[r²SCAN] ZrAl3 on an AlGaN2(10-10) substrate: interface energy = 1.01 J/m²
[r²SCAN] ZrGe on a SiGe(110) substrate: interface energy = 1.19 J/m²
[r²SCAN] La5Si3 on a Si(001) substrate, with interfacial Be: interface energy = 0.17 J/m²
[r²SCAN] Cd on a Ga2AsP(001) substrate: interface energy = 0.67 J/m²
[r²SCAN] YSe on an α-Ga2O3(0001) substrate: interface energy = -1.10 J/m²
[r²SCAN] Gd3Si5 on a Si(001) substrate, with interfacial Sb: interface energy = 1.06 J/m²
[r²SCAN] NbB2 on AlAs(110): interface energy = 1.40 J/m²
[r²SCAN] CoGa3 on an InP(001) substrate: interface energy = 0.81 J/m²
[r²SCAN] Ta5Si3 on a Si(111) substrate, with interfacial Pt: interface energy = 0.97 J/m²
[r²SCAN] YSi on a Si(111) substrate, with interfacial O: interface energy = -0.63 J/m²
[r²SCAN] ScNi2 on GaN(0001): interface energy = 0.25 J/m²
[r²SCAN] LaSn3 on diamond(110): interface energy = 4.22 J/m²
[r²SCAN] Pd2Ge on a diamond(111) substrate: interface energy = 4.01 J/m²